First-principles data

Task: estimate the DFT (r2SCAN) result for monoclinic intermetallic Pd3PtCu [P21/m].
Answer: average QTAIM atomic volume of Pd 14.9 Å^3, average QTAIM atomic volume of Pt 16.6 Å^3 and average QTAIM atomic volume of Cu 11.1 Å^3

Task: estimate the DFT (r2SCAN) result for monoclinic intermetallic La3Mg2In4 [C2/m].
Answer: average QTAIM atomic volume of La 26.7 Å^3, average QTAIM atomic volume of Mg 10.3 Å^3 and average QTAIM atomic volume of In 39.6 Å^3

Task: estimate the DFT (r2SCAN) result for hexagonal intermetallic LaNi5In [P63/mmc].
Answer: average QTAIM atomic volume of La 19.2 Å^3, average QTAIM atomic volume of Ni 13.3 Å^3 and average QTAIM atomic volume of In 18.1 Å^3

Task: estimate the DFT (r2SCAN) result for tetragonal intermetallic LaHfRh [P4/nmm].
Answer: average QTAIM atomic volume of La 26.1 Å^3, average QTAIM atomic volume of Hf 16.4 Å^3 and average QTAIM atomic volume of Rh 30.4 Å^3

Q: What does DFT (r2SCAN) give for trigonal intermetallic Zr2Mn [P-3m1]?
A: The average QTAIM atomic volume of Zr is 19.6 Å^3 and the average QTAIM atomic volume of Mn is 21.7 Å^3.

Task: estimate the DFT (r2SCAN) result for rhombohedral intermetallic ScZr3Al8 [R3m].
Answer: average QTAIM atomic volume of Sc 12.3 Å^3, average QTAIM atomic volume of Zr 17.8 Å^3 and average QTAIM atomic volume of Al 18.3 Å^3

Task: estimate the DFT (r2SCAN) result for tetragonal intermetallic SrMgSn2 [P4/mmm].
Answer: average QTAIM atomic volume of Sr 19.1 Å^3, average QTAIM atomic volume of Mg 11.3 Å^3 and average QTAIM atomic volume of Sn 39.9 Å^3

Task: estimate the DFT (r2SCAN) result for RbFeTiS3 [Cmcm].
Answer: average QTAIM atomic volume of Rb 26.3 Å^3, average QTAIM atomic volume of Fe 11.4 Å^3, average QTAIM atomic volume of Ti 9.8 Å^3 and average QTAIM atomic volume of S 27.3 Å^3

Task: estimate the DFT (r2SCAN) result for triclinic intermetallic Pd3Ag6Au2 [P-1].
Answer: average QTAIM atomic volume of Pd 16.6 Å^3, average QTAIM atomic volume of Ag 15.9 Å^3 and average QTAIM atomic volume of Au 18.5 Å^3

Task: estimate the r2SCAN+rVV10 result for La2CoInBi [P4/mmm].
Answer: average QTAIM atomic volume of La 24.2 Å^3, average QTAIM atomic volume of Co 17.2 Å^3, average QTAIM atomic volume of In 25.8 Å^3 and average QTAIM atomic volume of Bi 44.0 Å^3

Task: estimate the DFT (r2SCAN) result for tetragonal intermetallic Mn2TaAl [P4/mmm].
Answer: average QTAIM atomic volume of Mn 15.0 Å^3, average QTAIM atomic volume of Ta 16.4 Å^3 and average QTAIM atomic volume of Al 13.0 Å^3

Task: estimate the DFT (r2SCAN) result for orthorhombic intermetallic Pd2Pt3Al3 [Immm].
Answer: average QTAIM atomic volume of Pd 16.9 Å^3, average QTAIM atomic volume of Pt 22.3 Å^3 and average QTAIM atomic volume of Al 5.2 Å^3

Q: What does DFT (r2SCAN) give for tetragonal AgCd2GaS4 (silver cadmium gallium sulfide) [I-42m]?
A: The average QTAIM atomic volume of Ag is 22.9 Å^3, the average QTAIM atomic volume of Cd is 20.2 Å^3, the average QTAIM atomic volume of Ga is 12.6 Å^3 and the average QTAIM atomic volume of S is 27.9 Å^3.

Q: What does r2SCAN+rVV10 give for monoclinic CuBaAsSe3 [P21/m]?
A: The average QTAIM atomic volume of Ba is 27.0 Å^3, the average QTAIM atomic volume of Cu is 13.5 Å^3, the average QTAIM atomic volume of As is 17.2 Å^3 and the average QTAIM atomic volume of Se is 30.4 Å^3.

Q: What does DFT (r2SCAN) give for orthorhombic Sc4FeGe8 (scandium iron germanide) [Pmm2]?
A: The average QTAIM atomic volume of Sc is 11.5 Å^3, the average QTAIM atomic volume of Fe is 13.9 Å^3 and the average QTAIM atomic volume of Ge is 21.6 Å^3.

Q: What does DFT (r2SCAN) give for cubic Ga2Sc6ON [Fm-3m]?
A: The average QTAIM atomic volume of Sc is 12.0 Å^3, the average QTAIM atomic volume of Ga is 33.7 Å^3, the average QTAIM atomic volume of O is 12.0 Å^3 and the average QTAIM atomic volume of N is 13.8 Å^3.

Q: What does DFT (r2SCAN) give for orthorhombic Cu2SnS3 (copper tin sulfide) [Cmc21]?
A: The average QTAIM atomic volume of Cu is 13.9 Å^3, the average QTAIM atomic volume of Sn is 19.0 Å^3 and the average QTAIM atomic volume of S is 24.4 Å^3.

Q: What does r2SCAN+rVV10 give for Cs2RbBi2 [C2/c]?
A: The average QTAIM atomic volume of Cs is 42.9 Å^3, the average QTAIM atomic volume of Rb is 33.9 Å^3 and the average QTAIM atomic volume of Bi is 61.3 Å^3.

Q: What does DFT (r2SCAN) give for rhombohedral intermetallic Mg4RhPt2 [R-3m]?
A: The average QTAIM atomic volume of Mg is 6.0 Å^3, the average QTAIM atomic volume of Rh is 22.9 Å^3 and the average QTAIM atomic volume of Pt is 36.7 Å^3.

Q: What does r2SCAN+rVV10 give for r-BN [R3m]?
A: The average QTAIM atomic volume of B is 1.9 Å^3 and the average QTAIM atomic volume of N is 15.8 Å^3.

Q: What does DFT (r2SCAN) give for tetragonal ScNbSi (scandium niobium silicide) [I4/mmm]?
A: The average QTAIM atomic volume of Sc is 12.0 Å^3, the average QTAIM atomic volume of Nb is 17.1 Å^3 and the average QTAIM atomic volume of Si is 26.4 Å^3.

Q: What does r2SCAN+rVV10 give for triclinic C4H6FKN2O6S [P-1]?
A: The average QTAIM atomic volume of K is 19.4 Å^3, the average QTAIM atomic volume of C is 5.4 Å^3, the average QTAIM atomic volume of O is 17.3 Å^3, the average QTAIM atomic volume of N is 12.5 Å^3, the average QTAIM atomic volume of H is 3.3 Å^3 and the average QTAIM atomic volume of S is 5.1 Å^3.

Task: estimate the r2SCAN+rVV10 result for C14H12ClCoN11 [P21].
Answer: average QTAIM atomic volume of Co 9.5 Å^3, average QTAIM atomic volume of C 9.0 Å^3, average QTAIM atomic volume of N 14.8 Å^3, average QTAIM atomic volume of H 5.3 Å^3 and average QTAIM atomic volume of Cl 34.2 Å^3

Q: What does DFT (r2SCAN) give for hexagonal Ti4AlC3 (titanium aluminum carbide) [P63/mmc]?
A: The average QTAIM atomic volume of Ti is 8.9 Å^3, the average QTAIM atomic volume of Al is 22.6 Å^3 and the average QTAIM atomic volume of C is 12.7 Å^3.